1. orthorhombic InGaSn4 (Immm): r²SCAN unit-cell volume 311.9 Å³, number of atoms in the cell 12